We ran r2SCAN+rVV10 on PtRh2S4 (C2/m, #12) and found that its volume of the conventional unit cell (42 atoms) is 685.4 Å³.